Computed values

compound  symmetry  functional  remark  result
MgAg2SiS4  Aem2  PBEsol  -  cell volume 674.8 Å³; number of atoms in the cell 32
LaRuInH2  P63/mmc  r²SCAN  -  unit cell volume (10 atoms) 159.9 Å³
SnI2·3H2O  C2, #5  rev-vdW-DF2  -  unit-cell volume (24 atoms) 454.6 Å³; volume per atom 18.94 Å³
chalcopyrite CdSiAs2  I-42d  r²SCAN  -  cell volume 383.2 Å³; number of atoms in the cell 16
ZnTe  P3m1  r²SCAN  -  conventional cell volume 571.5 Å³; number of atoms in the cell 20
Fe2AsI  P-6m2, #187  PET-OMat-S (machine-learned potential)  -  unit cell volume 76.57 Å³; number of formula units Z 1
AgZn2InTe4  I-42m, #121  r²SCAN+rVV10  -  cell volume V 490.7 Å³; number of formula units Z 2
AuCrO2  R-3m  r²SCAN  not the ground state  volume of the unit cell (hexagonal axes) 144.7 Å³; number of formula units Z 3
Pb5S2Se3  R-3m  PET-OMat-S (machine-learned potential)  -  unit cell volume (hexagonal axes, 30 atoms) 864.2 Å³
Co4PdPt3  P-6m2, #187  OFR2  -  volume of the unit cell (Z = 1) 104.5 Å³
Ca2InBi5  I4/mmm  r²SCAN  -  volume of the unit cell 482.7 Å³; number of formula units Z 2
Hf2In  P6_3/mmc, #194  LDA  -  cell volume 121.6 Å³; number of atoms in the cell 6
Zr4InCdC2  P-6m2, #187  PET-MAD-S 1.6 (machine-learned potential)  -  unit cell volume 147.4 Å³; number of formula units Z 1
TaP2VO10  Amm2, #38  PBEsol  -  volume of the unit cell 365.3 Å³; number of formula units Z 2; volume per atom 13.04 Å³
wurtzite SiGe  -  PET-MAD-S 1.6 (machine-learned potential)  -  cell volume V 85.63 Å³; number of formula units Z 2; volume per atom 21.41 Å³
CaNi2RuB2  P6/mmm  r²SCAN  -  unit cell volume (18 atoms) 209.0 Å³
HfIn2  P4/mmm  HSEsol  -  unit cell volume (Z = 1) 68.38 Å³
NaCl-type KI  -  PET-OMAD-S (machine-learned potential)  -  unit cell volume (Z = 4) 344.0 Å³; volume per atom 43.01 Å³
Al3N2P  P3m1, #156  PBEsol  -  volume of the conventional unit cell 158.9 Å³; number of atoms in the cell 12
ScC2  P6/mmm, #191  HSE03  -  unit-cell volume (3 atoms) 24.72 Å³
Pb2NbSnO6  P4/mmm, #123  PBEsol  -  volume of the conventional unit cell 135.4 Å³; number of formula units Z 1; volume per atom 13.54 Å³
NbWGeSi3  Cm, #8  PBEsol  -  unit cell volume 170.9 Å³; number of atoms in the cell 12; volume per atom 14.24 Å³
MgZn2Se3  Immm, #71  PBE+D3  -  volume of the unit cell 235.7 Å³; number of formula units Z 2; volume per atom 19.65 Å³
CoPdPt4  P4/mmm, #123  r²SCAN  -  unit cell volume 87.48 Å³; number of atoms in the cell 6
ZnCN2  R-3m  r²SCAN+rVV10  -  conventional cell volume (hexagonal axes, 12 atoms) 125.6 Å³; volume per atom 10.47 Å³
La2Ni5Os2B6  C2/m  PBE  -  unit-cell volume 378.0 Å³; number of atoms in the cell 30; volume per atom 12.60 Å³
Sr2NiSbO6  I4/m, #87  r²SCAN  -  volume of the unit cell 241.6 Å³; number of formula units Z 2; volume per atom 12.08 Å³
Ni2B  I4/mcm, #140  PBEsol  -  unit cell volume 101.9 Å³; number of formula units Z 4
GaY2BP4  Pm, #6  PET-MAD-S 1.6 (machine-learned potential)  -  unit cell volume (8 atoms) 161.6 Å³
Ba2CuZn  Amm2, #38  r²SCAN  -  conventional cell volume 278.6 Å³; number of formula units Z 2; volume per atom 34.82 Å³
ideal β-cristobalite SiO2  -  PBE  -  cell volume (24 atoms) 415.4 Å³; volume per atom 17.31 Å³
LuTi2Co3  P4/mmm  MACE-MPA-0 (machine-learned potential)  -  cell volume 87.49 Å³; number of atoms in the cell 6